First-principles data

[r2SCAN+rVV10] C₂₈H₃₈Br₂Cu₂N₂P₂PtS₂ (P1̄): average net Bader charge per S atom = 0.10 e, average net Bader charge per Br atom = -0.58 e